{"compound": "hexagonal La2O3", "system": "yttrium incorporated on the lanthanum sublattice (Y_La), in the growth that favours it most", "method": "r2SCAN with HSE06 band edges", "remark": "further charges may be stable", "E_form at the VBM (q = +2) [eV]": -1.23, "E_form at the VBM (q = 0) [eV]": 0.40}
{"compound": "monoclinic Cu2SiS3", "system": "sulfur-on-silicon antisite (S_Si), in the growth that favours it most", "method": "r2SCAN with HSE06 band edges", "E_form at the VBM (q = -2) [eV]": 6.46}
{"compound": "Sr4SbAsO", "space_group": "I4mm", "system": "antimony-on-arsenic antisite (Sb_As), in the growth that favours it most", "method": "r2SCAN+rVV10 with HSE06 band edges", "E_form at the VBM (q = 0) [eV]": 0.09}
{"compound": "4H-SiC", "space_group": "P63mc", "system": "Ga on Si's site, site 2b at 1/3 2/3 0.25, in the growth that favours it most", "method": "r2SCAN with HSE06 band edges", "remark": "further charges may be stable", "E_form at the VBM (q = 0) [eV]": 2.38, "E_form at the VBM (q = -1) [eV]": 2.75}
{"compound": "Li4SrP2", "space_group": "R-3m", "system": "interstitial H, in the growth that favours it most", "method": "r2SCAN with HSE06 band edges", "E_form at the VBM (q = +1) [eV]": 0.43, "E_form at the VBM (q = 0) [eV]": 1.79, "E_form at the VBM (q = -1) [eV]": 2.17}
{"compound": "GaAl3Sb4", "space_group": "P-43m", "system": "interstitial Al, in the growth that favours it most", "method": "r2SCAN+rVV10 with HSE06 band edges", "remark": "further charges may be stable", "E_form at the VBM (q = +3) [eV]": 1.65, "E_form at the VBM (q = +2) [eV]": 1.59}
{"compound": "BaCuScTe2Se", "space_group": "Cmcm", "system": "Cr on Sc's site, in the growth that favours it most", "method": "r2SCAN+rVV10 with HSE06 band edges", "E_form at the VBM (q = 0) [eV]": 0.65, "E_form at the VBM (q = -1) [eV]": 1.43}
{"compound": "ordered CdSe0.5S0.5", "space_group": "P-4m2", "system": "selenium monovacancy (V_Se), in the growth that favours it most", "method": "r2SCAN+rVV10 with HSE06 band edges", "remark": "further charges may be stable", "E_form at the VBM (q = +2) [eV]": -0.51, "E_form at the VBM (q = +1) [eV]": 0.84, "E_form at the VBM (q = 0) [eV]": 1.31}
{"compound": "CaP2O6", "space_group": "Cc", "system": "Na on Ca's site, site 4a at 0 0.05 0, in the growth that favours it most", "method": "r2SCAN with HSE06 band edges", "remark": "further charges may be stable", "E_form at the VBM (q = 0) [eV]": 1.46, "E_form at the VBM (q = -1) [eV]": 3.48}
{"compound": "Na14Cd2O9", "space_group": "P-3", "system": "fluorine incorporated on the oxygen sublattice (F_O), site 1a at 0 0 0, in the growth that favours it most", "method": "r2SCAN with HSE06 band edges", "remark": "further charges may be stable", "E_form at the VBM (q = +1) [eV]": -1.59, "E_form at the VBM (q = 0) [eV]": 1.21}
{"compound": "CsYCdSe3", "space_group": "Cmcm", "system": "zirconium incorporated on the yttrium sublattice (Zr_Y), in the growth that favours it most", "method": "r2SCAN+rVV10 with HSE06 band edges", "E_form at the VBM (q = +1) [eV]": -1.08, "E_form at the VBM (q = 0) [eV]": 0.92, "E_form at the VBM (q = -1) [eV]": 3.79, "E_form at the VBM (q = -2) [eV]": 7.06, "E_form at the VBM (q = -3) [eV]": 10.67}
{"compound": "half-Heusler NbRuSb", "space_group": "F-43m", "system": "interstitial H, in the growth that favours it most", "method": "r2SCAN with HSE06 band edges", "E_form at the VBM (q = +1) [eV]": 0.68, "E_form at the VBM (q = 0) [eV]": 1.70, "E_form at the VBM (q = -1) [eV]": 3.25}
{"compound": "kesterite AgCuZnSnSe4", "system": "aluminum incorporated on the tin sublattice (Al_Sn), in the growth that favours it most", "method": "r2SCAN+rVV10 with HSE06 band edges", "E_form at the VBM (q = 0) [eV]": 0.72, "E_form at the VBM (q = -1) [eV]": 0.75}
{"compound": "Cu2CdGeSe2S2", "space_group": "Fmm2", "system": "Ge vacancy, in the growth that favours it most", "method": "r2SCAN with HSE06 band edges", "E_form at the VBM (q = +2) [eV]": 2.68, "E_form at the VBM (q = +1) [eV]": 3.12, "E_form at the VBM (q = -2) [eV]": 5.21, "E_form at the VBM (q = -3) [eV]": 6.06, "E_form at the VBM (q = -4) [eV]": 7.97}
{"compound": "Cs2O2", "space_group": "Immm", "system": "O vacancy, in the growth that favours it most", "method": "r2SCAN+rVV10 with HSE06 band edges", "E_form at the VBM (q = 0) [eV]": 0.20, "E_form at the VBM (q = -1) [eV]": 3.39}
{"compound": "CdIn4As4Se", "space_group": "R3m", "system": "yttrium incorporated on the cadmium sublattice (Y_Cd), in the growth that favours it most", "method": "r2SCAN+rVV10 with HSE06 band edges", "E_form at the VBM (q = +1) [eV]": 0.67, "E_form at the VBM (q = 0) [eV]": 1.09}
{"compound": "Ta3N5", "space_group": "Cmcm", "system": "phosphorus incorporated on the tantalum sublattice (P_Ta), site 8f at 0 0.13 0.56, in equilibrium with the phases into which the crystal would decompose", "method": "r2SCAN with HSE06 band edges", "E_form at the VBM (q = 0) [eV]": 2.35, "E_form at the VBM (q = -1) [eV]": 4.93, "E_form at the VBM (q = -2) [eV]": 7.15}
{"compound": "Ca2Zr3O8", "space_group": "C2/m", "system": "fluorine incorporated on the oxygen sublattice (F_O), site 4i at 0.4 0 0.57, in the growth that favours it most", "method": "r2SCAN with HSE06 band edges", "remark": "further charges may be stable", "E_form at the VBM (q = +1) [eV]": -3.85, "E_form at the VBM (q = 0) [eV]": 0.84}
{"compound": "Ag2CuAsO4", "space_group": "P1", "system": "oxygen monovacancy (V_O), site 1a at 0.75 0.38 0.77, in the growth that favours it most", "method": "r2SCAN with HSE06 band edges", "remark": "further charges may be stable", "E_form at the VBM (q = 0) [eV]": 0.87}
{"compound": "La3InO6", "space_group": "Cmc2_1", "system": "zirconium incorporated on the lanthanum sublattice (Zr_La), site 8b at 0.2 0.39 0.04, in the growth that favours it most", "method": "r2SCAN with HSE06 band edges", "remark": "further charges may be stable", "E_form at the VBM (q = +1) [eV]": -1.70, "E_form at the VBM (q = -1) [eV]": 5.41}
{"compound": "Sr5Ge2N6", "space_group": "C2/c", "system": "germanium monovacancy (V_Ge), in equilibrium with the phases into which the crystal would decompose", "method": "r2SCAN with HSE06 band edges", "E_form at the VBM (q = +2) [eV]": -0.77, "E_form at the VBM (q = 0) [eV]": 2.84, "E_form at the VBM (q = -1) [eV]": 4.85, "E_form at the VBM (q = -3) [eV]": 9.62, "E_form at the VBM (q = -4) [eV]": 11.86}
{"compound": "ordered Mg0.5Zn0.5Te0.5Se0.5", "space_group": "R3m", "system": "chromium incorporated on the magnesium sublattice (Cr_Mg), in the growth that favours it most", "method": "r2SCAN+rVV10 with HSE06 band edges", "E_form at the VBM (q = +2) [eV]": 1.25, "E_form at the VBM (q = +1) [eV]": 0.51, "E_form at the VBM (q = 0) [eV]": 0.78, "E_form at the VBM (q = -1) [eV]": 2.30}
{"compound": "Na2CuH3", "space_group": "Cmce", "system": "magnesium incorporated on the copper sublattice (Mg_Cu), in equilibrium with the phases into which the crystal would decompose", "method": "r2SCAN with HSE06 band edges", "E_form at the VBM (q = +1) [eV]": -0.72, "E_form at the VBM (q = 0) [eV]": 1.93, "E_form at the VBM (q = -1) [eV]": 4.59}
{"compound": "sphalerite ZnTe", "system": "nickel incorporated on the zinc sublattice (Ni_Zn), in the growth that favours it most", "method": "r2SCAN+rVV10 with HSE06 band edges", "E_form at the VBM (q = +2) [eV]": 1.55, "E_form at the VBM (q = +1) [eV]": 0.86, "E_form at the VBM (q = 0) [eV]": 0.63, "E_form at the VBM (q = -1) [eV]": 1.76, "E_form at the VBM (q = -2) [eV]": 3.93}